DFT results

Task: estimate the r2SCAN result for Hf2Al3C4 (space group P3m1).
Answer: formation energy -0.6 eV/atom

Q: What does PBE give for Sm2Rh7 (space group R-3m)?
A: The density is 10.68 g/cm³, the energy above competing phases is 18 meV/atom and the states at Fermi level is 1.06 per eV per atom.

Task: estimate the PBEsol, quasi-harmonic to first order result for CaCu4P2 (space group P42/mnm).
Answer: mean linear thermal expansion at 300 K by PBEsol 15.5 10⁻⁶/K, mean linear thermal expansion from 300 to 1000 K by PBEsol 16.4 10⁻⁶/K, mean Grüneisen parameter at 300 K by PBEsol 2.00 and thermal pressure coefficient at 300 K by PBEsol 5.52 MPa/K

Task: estimate the r2SCAN+rVV10 result for Hg2SnBr6 (space group #12).
Answer: formation energy -0.6 eV/atom

Task: estimate the r2SCAN result for MgCd (space group #166).
Answer: net magnetic moment 0.0 μB/atom

Task: estimate the PBEsol result for CdZnSe2 (space group #115) (at 2 gigapascals).
Answer: lowest optical phonon at the zone centre (negative if imaginary) 46.71 cm⁻¹, mean lattice thermal conductivity at 300 K 6.388 W/(m K), lattice thermal conductivity across the c axis at 300 K 6.550 W/(m K), lattice thermal conductivity along the c axis at 300 K 6.064 W/(m K) and mean lattice thermal conductivity at 300 K with a single isotope of each element 6.529 W/(m K)

Task: estimate the r2SCAN result for NaBeN (space group #194).
Answer: density 2.57 g/cm³, energy above competing phases 74 meV/atom and cohesive energy 3.89 eV/atom

Q: What does HSE06 give for Te8IBr (space group #1)?
A: The theoretical band gap is 0.9 eV.